DFT results

Crystal & Space group & Theory & Remark & Result \\
\hline
Fe$_{3}$GeNb$_{3}$Si$_{5}$ & Immm & GGA-PBE & - & cell volume (Z = 4) 646.1 Å³ \\
BiCuOTh & P4/nmm & r²SCAN & - & cell volume 157.7 Å³; number of formula units Z 2; volume per atom 19.71 Å³ \\
GePt$_{6}$Si$_{2}$ & P$\bar{6}$ & GGA-PBEsol & - & cell volume (9 atoms) 131.1 Å³ \\
C$_{2}$CrTm$_{2}$ & Pnma & GGA-PBE & - & cell volume (Z = 4) 305.6 Å³ \\
Au$_{3}$InSc$_{4}$ & R$\bar{3}$m & SOGGA & - & cell volume (hexagonal axes) 466.1 Å³; number of formula units Z 3; volume per atom 19.42 Å³ \\
Ba2SrCaO4 & P2/m & GGA-PBEsol & - & cell volume 142.5 Å³; number of formula units Z 1 \\
Al(OH)$_{2}$F·H$_{2}$O & Cmc2$_{1}$ & r2SCAN+rVV10 & - & cell volume 274.0 Å³; number of formula units Z 4 \\
S$_{8}$TaW$_{2}$Zr & Pmm2 & GFN1-xTB (tight binding) & doubtful: it relaxed to a cell whose proportions differ from the given one's by over 8% & cell volume (Z = 1) 213.9 Å³ \\